Computed values

r2SCAN meta-GGA predicts that ZnGaAl2 (P63/mmc) has a quadrupole coupling size (Ga) of 15.0 MHz, a highest NQR line (Ga) of 7.48 MHz, a field gradient Vzz (Al) of 0.48 ×10²¹ V/m², a field gradient's asymmetry (Al) of 0.00, a quadrupole coupling size (Al) of 1.72 MHz and a highest NQR line (Al) of 0.515 MHz.
r²SCAN+rVV10 with HSE06 band edges predicts that MgI2 on CdI2 has an electron barrier from the lower sheet into the upper of 1.04 eV.
r2SCAN meta-GGA gives In2PtY5 (No. 55) an absorption of a small sphere in water (400 to 700 nm) of 23 μm²/μm³ and an absorption of a small sphere in water (700 to 1350 nm) of 6.1 μm²/μm³.
r²SCAN+SOC gives holes in the valence band of MgSe4Zn3 (No. 215) a Seebeck coefficient at 900 K (doping 1e+18 per cm³) of 698 μV/K, a Seebeck coefficient at 900 K (doping 1e+19 per cm³) of 500 μV/K, a Seebeck coefficient at 900 K (doping 1e+20 per cm³) of 307 μV/K and a Seebeck coefficient at 900 K (doping 1e+21 per cm³) of 146 μV/K.
r²SCAN+U+rVV10 gives Bi2FeO5 (No. 1) a calculated band gap of 1.54 eV.
r2SCAN meta-GGA predicts that Ca2GaSn4 (I4/mmm) has a volume of 27.6 Å³/atom.
PBEsol, with HSE06's band energies predicts that Br2HTb (No. 194) has an acoustic phonons' share of the electrons' resistance, to the nearest 5% of 0.00 %, a momentum relaxation time of electrons of 6 fs, an electron mobility from full matrix elements, along the best axis of 13 cm²/(V s), a size of the Seebeck coefficient with 10¹⁸ electrons per cm³, by that model of 630 μV/K, an electrons' density-of-states mass on HSE06's bands of 3.89 mₑ and an electron mobility in the basal plane, where the crystal is tetragonal, trigonal or hexagonal of 7 cm²/(V s).
r2SCAN meta-GGA gives AgSc2Sn3 (No. 15) a permittivity at 633 nm (ε1) of -3.0 and a permittivity at 633 nm (ε2) of 27.